Computed values

crystal	symmetry	method	result
CsAcTeSe	R3m	SevenNet-l3i5+D3(BJ) (machine-learned potential)	unit cell volume (hexagonal axes) 489.9 Å³; number of formula units Z 3; volume per atom 40.83 Å³
rock-salt LaTe	Fm-3m	r²SCAN+rVV10	unit cell volume 269.8 Å³; number of formula units Z 4
Sn2AlZr6	#189	r2SCAN	volume of the conventional unit cell 202.7 Å³; number of atoms in the cell 9
Cu2NdO4	#15	r2SCAN	cell volume 324.8 Å³; number of atoms in the cell 28
RuSi2	#225	rSCAN	volume of the conventional unit cell (12 atoms) 179.0 Å³
8H-ZnS	-	PBEsol	unit cell volume (16 atoms) 307.4 Å³
MnSrO2	#166	r²SCAN+U	cell volume (hexagonal axes, 12 atoms) 165.6 Å³
Ni3S2	R32	PBEsol	unit cell volume (hexagonal axes, 15 atoms) 192.9 Å³
CsCl-type CoSi	#221	r2SCAN	volume of the conventional unit cell (2 atoms) 21.29 Å³
PtRhTa	#194	PET-OMat-S (machine-learned potential)	cell volume 96.31 Å³; number of formula units Z 2; volume per atom 16.05 Å³
CBi2	P2	r²SCAN+rVV10	conventional cell volume 1882 Å³; number of atoms in the cell 72; volume per atom 26.14 Å³
C12H16MgO8	P21/c	r²SCAN+rVV10	unit-cell volume 643.1 Å³; number of formula units Z 2; volume per atom 8.690 Å³